Computed values

| formula | method | remark | result |
|---|---|---|---|
| WC(10-10) (P-6m2) covered by CuAl(001) (C2/m) | r²SCAN+rVV10 | - | W<sub>sep</sub> 3.61 J/m²; minimum interfacial distance 2.07 Å; work function of CuAl minus that of WC -1.40 eV |
| BeSe(111)A (F-43m) covered by Pd(111) (Fm-3m) | r²SCAN+rVV10 | this method failed a lab check: work of separation | W<sub>sep</sub> 1.53 J/m² |
| Al<sub>2</sub>TiO<sub>5</sub>(010) (Cmcm) covered by ZnSe(110) (F-43m) | r²SCAN+rVV10 | - | W<sub>sep</sub> 0.364 J/m²; minimum interfacial distance 2.07 Å; interface dipole potential step ΔV -0.248 eV |
| GaP(110) (F-43m) covered by Hf<sub>3</sub>Ge(110) (P4<sub>2</sub>/n) | r²SCAN+rVV10 | this method failed a lab check: work of separation | W<sub>sep</sub> 3.09 J/m² |
| LaYO<sub>3</sub>(100) (Pnma) covered by AlInP<sub>2</sub>(001) (P-4m2) [zincblende (100)] | r²SCAN+rVV10 | - | W<sub>sep</sub> 0.95 J/m²; minimum interfacial distance 2.11 Å; interface dipole potential step ΔV 1.19 eV |
| P63/mmc Hf2S(0001) on Pmn21 Cu2ZnSiS4(110) | r²SCAN+rVV10 | this method failed a lab check: work of separation | W<sub>sep</sub> 2.69 J/m² |
| MoSe<sub>2</sub>(0001) (P6<sub>3</sub>/mmc) covered by Ta<sub>2</sub>O<sub>5</sub>(100) (C2/c) | r²SCAN+rVV10 | - | W<sub>sep</sub> 0.432 J/m²; minimum interfacial distance 3.06 Å; interface dipole potential step ΔV 0.331 eV |
| SnO<sub>2</sub>(101) (P4<sub>2</sub>/mnm) covered by Al<sub>4</sub>C<sub>3</sub>(0001) (R-3m) | r²SCAN+rVV10 | - | W<sub>sep</sub> 1.74 J/m²; minimum interfacial distance 1.84 Å; interface dipole potential step ΔV -1.65 eV |
| AlGaAs<sub>2</sub>(100) (P-4m2) [zincblende (110)] covered by InGaAs<sub>2</sub>(100) (P-4m2) [zincblende (110)] | r²SCAN+rVV10 | - | W<sub>sep</sub> 1.77 J/m²; minimum distance across the interface 2.43 Å; interfacial dipole shift 0.12 eV |
| TaO<sub>2</sub>(100) (P4<sub>2</sub>/mnm) covered by TaN(10-10) (P-62m) | r²SCAN+rVV10 | - | W<sub>sep</sub> 5.21 J/m²; minimum interfacial distance 2.12 Å; work function of TaN minus that of TaO<sub>2</sub> 0.43 eV |
| Fm-3m SrSe(100) on P42/mnm GeO2(100) | r²SCAN+rVV10 | - | W<sub>sep</sub> 0.728 J/m²; minimum interfacial distance 2.43 Å; interface dipole potential step ΔV -2.48 eV |
| RuSi(100) (P2<sub>1</sub>3) covered by RbHgF<sub>3</sub>(100) (Pm-3m) | r²SCAN+rVV10 | - | W<sub>sep</sub> 2.36 J/m²; minimum interfacial distance 1.75 Å |